DFT results

* Ga2B2As3Sb (P3m1): r²SCAN volume of the conventional unit cell 154.3 Å³, number of formula units Z 1
* InPO4 (I-4): MACE-MPA-0 (machine-learned potential) volume of the conventional unit cell 222.9 Å³, number of atoms in the cell 12
* Hf8CoRhZn2 (I4/mmm): r²SCAN volume of the conventional unit cell (24 atoms) 453.9 Å³, volume per atom 18.91 Å³
* high-temperature Na2Ti3Cl8: r2SCANh volume of the conventional unit cell (hexagonal axes, Z = 3) 936.8 Å³, volume per atom 24.02 Å³
* IrNi6AgAl8 (Cmmm): PET-OMat-S (machine-learned potential) volume of the conventional unit cell (Z = 2) 408.3 Å³
* RuNiGe2 (Pmn2_1): r²SCAN volume of the conventional unit cell (8 atoms) 112.8 Å³, volume per atom 14.10 Å³
* Cu2ScAl3O8 (R-3m): PBEsol volume of the conventional unit cell (hexagonal axes, Z = 3) 418.7 Å³
* Y2Ag2Mg3 (C2/m): HSE06 volume of the conventional unit cell (14 atoms) 329.6 Å³
* Cd2SnO4 (Pbam): PBEsol volume of the conventional unit cell (14 atoms) 178.4 Å³
* W2CTa (R-3m): PET-OMAD-S (machine-learned potential) volume of the conventional unit cell (hexagonal axes) 166.4 Å³, number of formula units Z 3
* SnPt2S3Se3 (P3m1): SCAN+rVV10 volume of the conventional unit cell 192.2 Å³, number of atoms in the cell 9, volume per atom 21.35 Å³
* TiAgZn6 (P4/mmm): r²SCAN volume of the conventional unit cell (Z = 1) 117.7 Å³
* MgAl2B6 (R-3m): BEEF-vdW volume of the conventional unit cell (hexagonal axes) 235.7 Å³, number of atoms in the cell 27
* Ag2CuTiO4 (P2/m): r2SCAN+U volume of the conventional unit cell 100.4 Å³, number of formula units Z 1
* CuFe3Sb2O8 (R-3m): r²SCAN volume of the conventional unit cell (hexagonal axes) 541.0 Å³, number of atoms in the cell 42
* LaAlO3 (Imma): PBE volume of the conventional unit cell 222.7 Å³, number of formula units Z 4
* HgGa2Te4 (I-42m): PBEsol volume of the conventional unit cell 434.1 Å³, number of atoms in the cell 14
* PdPtGe2S4Se2 (Cm): r2SCAN+rVV10 volume of the conventional unit cell 450.0 Å³, number of atoms in the cell 20, volume per atom 22.50 Å³
* ZrMoP (P-62m): PBEsol volume of the conventional unit cell (9 atoms) 140.3 Å³
* CaPt3ZnAl (P2/m): r2SCAN+rVV10 volume of the conventional unit cell (6 atoms) 104.2 Å³, volume per atom 17.36 Å³
* KLa2S3 (P6_3/mmc): r2SCAN+rVV10 volume of the conventional unit cell (Z = 2) 329.0 Å³, volume per atom 27.42 Å³
* TbFe(CN)6·4H2O (Cmcm): r2SCAN+rVV10 volume of the conventional unit cell 1236 Å³, number of formula units Z 4
* HfZn3Ga3 (R-3m): SevenNet-0 (machine-learned potential) volume of the conventional unit cell (hexagonal axes) 385.1 Å³, number of formula units Z 3
* YCoC (P4/mmm): r²SCAN volume of the conventional unit cell (3 atoms) 45.99 Å³
* AlGa3O4 (P1): r²SCAN volume of the conventional unit cell 121.3 Å³, number of formula units Z 1, volume per atom 15.16 Å³
* ZnAl4 (Ccce): vdW-DF volume of the conventional unit cell (20 atoms) 382.0 Å³, volume per atom 19.10 Å³
* CaAl2HfO6 (R32): r²SCAN volume of the conventional unit cell (hexagonal axes, 30 atoms) 292.7 Å³, volume per atom 9.755 Å³
* InGaAl2P2Sb2 (Cm): r²SCAN volume of the conventional unit cell 413.1 Å³, number of formula units Z 2
* Rb3Cu2NiF9 (P-3m1): r2SCAN+U volume of the conventional unit cell 202.5 Å³, number of formula units Z 1
* BOF (Pca2_1): r²SCAN volume of the conventional unit cell (12 atoms) 114.7 Å³
* La5NSe4 (C2/m): r²SCAN volume of the conventional unit cell 1058 Å³, number of formula units Z 4
* LiSbS2 (Pnma): rev-vdW-DF2 volume of the conventional unit cell 353.6 Å³, number of formula units Z 4